Formula	Symmetry	Theory	Remark	Result
Cs2KCu3As2	R-3m, #166	PET-OMat-S (machine-learned potential)	-	stiffness matrix element C11 27.99 GPa; stiffness matrix element C12 7.84 GPa; stiffness matrix element C13 15.72 GPa; stiffness matrix element C33 43.34 GPa; stiffness matrix element C44 4.46 GPa; largest normal-mode wavenumber at the simulation cell's Brillouin-zone center 273.2 cm^-1
NaAlS2	P-4m2, #115	PBEsol	-	stiffness matrix element C11 95.81 GPa; stiffness matrix element C12 10.51 GPa; stiffness matrix element C13 32.69 GPa; stiffness matrix element C33 82.67 GPa; stiffness matrix element C44 -0.21 GPa
Ta2Mo2GeSi	P4mm, #99	PBEsol	doubtful: the cell is unstable against strain in DFT	stiffness matrix element C11 214.5 GPa; stiffness matrix element C12 306.9 GPa; stiffness matrix element C13 132.1 GPa; stiffness matrix element C33 449.7 GPa; stiffness matrix element C44 70.48 GPa
Th3P4-type La3S4	-	PBE0	from a calculation that gave no moduli	stiffness matrix element C11 77.7 GPa; stiffness matrix element C12 79.0 GPa; stiffness matrix element C13 79.0 GPa; stiffness matrix element C33 77.7 GPa; stiffness matrix element C44 21.3 GPa; stiffness matrix element C66 21.3 GPa